First-principles data

Q: What does DFT-r2SCAN give for Pt4Pd3V2 (C2/m)?
A: The ρλ along the worst axis is 22.7 ×10⁻¹⁶ Ω m².

Task: estimate the r²SCAN+rVV10 result for TaHfSe4 (P3m1).
Answer: ρ 7.79 g/cc, energy relative to the most stable decomposition products 50 meV/atom, cohesive energy 5.50 eV/atom and density of states at the Fermi energy 0.09 per eV per atom

Task: estimate the DFT-r2SCAN result for NbHfO4 (P2_1/c).
Answer: d ln μ/d ln V of the magnetic moment μ 0.29 and inverse volume compressibility 234 GPa

Task: estimate the DFT-r2SCAN result for ordered KGeAs0.5Sb0.25P0.25 (Cm).
Answer: enthalpy of formation -0.36 eV/atom

Task: estimate the DFT-r2SCAN result for CaBaGe (Pnma).
Answer: shear elastic modulus 20 GPa and E-modulus 49 GPa

Task: estimate the DFT-r2SCAN result for LiGdCl4 (I41/a).
Answer: band-gap shift per unit pressure 66.1 meV/GPa, theoretical dE_g/d ln V -2.77 eV, theoretical hydrostatic deformation potential of the lowest direct gap (dE/d ln V) -2.81 eV, d ln μ/d ln V of the magnetic moment μ 0.01 and inverse volume compressibility 41.9 GPa

Task: estimate the r²SCAN+rVV10 result for TaN(10-10) (P-62m)/grossite CaAl4O7(100).
Answer: shortest interatomic distance across the interface 1.98 Å and potential step due to the interface dipole 1.58 eV

Q: What does DFT-r2SCAN give for Tb3NS3 (Pnma)?
A: The rms displacement u_rms of Tb along [100] at T = 298 K is 0.083 Å, the Tb rms displacement from equilibrium along b, ⟨u_b²⟩^(1/2), at 298 K is 0.074 Å, the root-mean-square displacement of terbium along the c axis at 298 K is 0.085 Å, the rms displacement u_rms of N along [100] at T = 298 K is 0.083 Å, the N rms displacement from equilibrium along b, ⟨u_b²⟩^(1/2), at 298 K is 0.078 Å and the root-mean-square displacement of nitrogen along the c axis at 298 K is 0.078 Å.

Task: estimate the DFT-r2SCAN result for RuBiSr2O6 (P2_1/c).
Answer: shear elastic modulus 56.7 GPa, E-modulus 150 GPa, Poisson coefficient 0.32, ρ 6.77 g/cc, inverse volume compressibility 138 GPa and universal anisotropy factor AU 0.48

Q: What does DFT-r2SCAN give for AuGaSeS (C2)?
A: The ρ is 6.212 g/cc, the mean NN distance is 2.338 Å, the unit-cell edge length a is 14.29 Å, the unit-cell edge length b is 5.501 Å, the unit-cell edge length c is 5.518 Å and the lattice angle β of the conventional cell is 111.4 degrees.

Q: What does DFT-r2SCAN give for ordered BaSr1.5Ca0.5MgSi2O8 (P3m1)?
A: The mean optical dielectric constant is 3.15.

Task: estimate the DFT-r2SCAN result for Cd5Au3 (I4/mcm).
Answer: unscreened free-carrier plasma energy ħω_p 5.27 eV, lowest plasmon excitation energy 8.99 eV, Q_LSP (−ε′/ε″) at 633 nm 1.3, αs (opaque sample) 20 %, daylight transmittance of a 10 nm film 17 % and width of the hyperbolic frequency range 0.00 eV